When γ-titanium aluminide is calculated with vdW-DF-cx, the cell volume V (Z = 1) is 31.80 Å³.

When IrTa2O7 (Pnna) is calculated with r2SCAN+rVV10, the cell volume V is 460.0 Å³ and the number of atoms in the cell is 40.

When MgNb2Pt4Zn (R-3m) is calculated with PBEsol, the cell volume V (hexagonal axes) is 379.8 Å³ and the number of formula units Z is 3.

We ran r2SCAN+SOC on Sc2AsSb (C2/m) and found that its cell volume V is 182.8 Å³ and its number of formula units Z is 2.

When TaCoIr2 (I-4m2) is calculated with r²SCAN, the cell volume V is 111.9 Å³ and the number of formula units Z is 2.

We ran r2SCAN+rVV10 on LiZrON (Cmcm) and found that its cell volume V is 181.4 Å³, its number of formula units Z is 4 and its volume per atom is 11.34 Å³.

When Ni5O8 (C2/m) is calculated with r2SCAN+U, the cell volume V is 246.0 Å³, the number of atoms in the cell is 26 and the volume per atom is 9.460 Å³.

We ran PBEsol on Tl2HgGeTe4 (I-42m) and found that its cell volume V (Z = 2) is 483.1 Å³ and its volume per atom is 30.20 Å³.

We ran PBE+D3 on defect chalcopyrite cadmium gallium selenide and found that its cell volume V (Z = 2) is 365.7 Å³.

When CsNaS (P4/nmm) is calculated with vdW-DF3-opt2, the cell volume V is 176.6 Å³ and the number of atoms in the cell is 6.

When carbon disulphide (CS2) (Cmce) is calculated with r2SCAN+D3(BJ), the cell volume V is 309.1 Å³ and the number of atoms in the cell is 12.

When MgCdGeSe4 (Pnma) is calculated with r²SCAN, the cell volume V is 703.1 Å³, the number of atoms in the cell is 28 and the volume per atom is 25.11 Å³.

When ZnAl2As2Te (Cmc2_1) is calculated with r2SCAN+rVV10, the cell volume V (Z = 4) is 586.8 Å³ and the volume per atom is 24.45 Å³.

When Ca2IrPd3Sn4 (P-4m2) is calculated with r²SCAN, the cell volume V is 218.7 Å³, the number of formula units Z is 1 and the volume per atom is 21.87 Å³.

When cubic lithium bismuthide is calculated with revPBE+D3(BJ), the cell volume V is 270.4 Å³, the number of atoms in the cell is 16 and the volume per atom is 16.90 Å³.

When EuNiSi (I41md) is calculated with r²SCAN, the cell volume V (12 atoms) is 233.9 Å³.